Calculated properties

With SCAN, we obtain for orthorhombic CdGeAsP (I2_12_12_1) a cell volume of 380.4 Å³, a number of formula units Z of 4 and a volume per atom of 23.77 Å³. Calculations on tetragonal Ba2MgCu2 (P4/mbm) with r²SCAN yield a cell volume of 306.0 Å³ and a number of atoms in the cell of 10. With GGA-PBEsol, we obtain for monoclinic Mg2GeO2Se2 (Cm) a volume of the conventional unit cell (Z = 4) of 559.2 Å³ and a volume per atom of 19.97 Å³. Calculations on cubic ordered Rb0.25K0.75Br (Pm-3m) with r2SCAN+rVV10 yield a unit cell volume (8 atoms) of 291.4 Å³ and a volume per atom of 36.42 Å³. With SCAN0, we obtain for trigonal Sr3Ag2Mg2P4 (P-3m1) a cell volume V (11 atoms) of 253.7 Å³ and a volume per atom of 23.07 Å³. Calculations on tetragonal Ge2CSi5 (I-4) with GGA-PBEsol yield a cell volume V of 280.4 Å³ and a number of atoms in the cell of 16. Calculations on cubic CrTiCoSi (F-43m) with GGA-PBEsol yield a unit cell volume (16 atoms) of 187.7 Å³. Calculations on CdAl2TeO6 (C2/c) with r²SCAN yield a volume of the unit cell of 508.4 Å³ and a number of formula units Z of 4. Calculations on monoclinic SnSSe (C2/m) with rVV10 yield a cell volume (Z = 8) of 608.6 Å³. Calculations on AgAuCuPSe4 (I-4) with HSE yield a volume of the unit cell of 373.7 Å³ and a number of formula units Z of 2. With PET-OMAD-S (machine-learned potential), we obtain for wurtzite mercury telluride a conventional cell volume of 138.5 Å³ and a number of atoms in the cell of 4. Calculations on monoclinic V4CN3 (P2/m) with r2SCAN+SOC yield a conventional cell volume (8 atoms) of 68.51 Å³.